Ruddlesden-Popper K3Cu2F7, (101) face, terminated by a half-occupied layer of K, with F, K and F beneath / r²SCAN / work function 3.95 eV
rhombohedral ScRh3Si7 [R-3c], (0001) face, terminated by a half-occupied layer of Sc, with 3 Si beneath / r²SCAN / work function 4.38 eV
hexagonal MnGe (manganese monogermanide) [P6_3/mmc], (20-21) face / r²SCAN / work function 4.44 eV
orthorhombic Mn2FeGe3 [Cmmm], (110) face, terminated by a half-occupied layer of MnGe, with Ge beneath / r²SCAN / work function 4.53 eV
orthorhombic Ni2SnP [Pnma], (001) face, terminated by Ni (out of 4 Ni), with SnP, 3 Ni (out of 4 Ni) and SnP beneath / r²SCAN / work function 4.48 eV
Sc3Se4 [C2/m], (101) surface / r²SCAN / work function 3.79 eV
AuBe5-type ZrNi5, (100) face, Ni-terminated, with 2 Ni beneath / r²SCAN / work function 4.68 eV
D023 hafnium trialuminide, (116) face / r²SCAN / work function 4.23 eV
NiBiTe [P3m1], (11-20) surface, 12.0 Å film / HSE / work function 4.70 eV
B2 TiRh [Pm-3m], (111) face, Rh-terminated, with Ti beneath / r²SCAN / work function 4.41 eV
CoIr4 [I4/m], (101) surface, ending in Co over Ir / r²SCAN / work function 4.68 eV
orthorhombic Er2B4C [Immm], (112) face / r²SCAN / work function 3.15 eV
half-Heusler ScNiBi, (111) face, Sc-terminated, with Ni beneath / r²SCAN / work function 3.40 eV
tetragonal BaNiCuAs2 [I-4m2], (001) face, terminated by a half-occupied layer of Ba, with As beneath / r²SCAN / work function 1.28 eV
triclinic Mg4In5Ga [P-1], (001) face, d_slab = 13.5 Å / HSE / work function 3.85 eV
tetragonal Nb3Ga2 [P4/mbm], (100) face, terminated by a half-occupied layer of Nb, with Ga beneath / r²SCAN / work function 3.96 eV